Simulation summary

La2Ag3Al5 [#115]; r2SCAN; electrons per atom (filled shells, Al 3p) 2.2; band centre from the Fermi level (filled shells, Al 3p) -2.98 eV
LaRuSn [#62]; r2SCAN; electrons per atom (filled shells, La 5d) 2.2; band centre from the Fermi level (filled shells, La 5d) -2.15 eV; electrons per atom (filled shells, La 4f) 0.2; band centre from the Fermi level (filled shells, La 4f) -1.48 eV; electrons per atom (filled shells, Ru 4d) 7.5; band centre from the Fermi level (filled shells, Ru 4d) -1.82 eV
Ba2SrCaO4 [#10]; r2SCAN; electrons per atom (filled shells, Ba 5p) 5.9; band centre from the valence band top (filled shells, Ba 5p) -10.86 eV; electrons per atom (filled shells, O 2p) 5.4; band centre from the valence band top (filled shells, O 2p) -0.87 eV
InGa4Al [#12]; r2SCAN; electrons per atom (filled shells, In 5s) 1.1; band centre from the Fermi level (filled shells, In 5s) -5.08 eV; electrons per atom (filled shells, In 5p) 1.6; band centre from the Fermi level (filled shells, In 5p) -4.13 eV; electrons per atom (filled shells, Ga 4s) 1.1; band centre from the Fermi level (filled shells, Ga 4s) -6.10 eV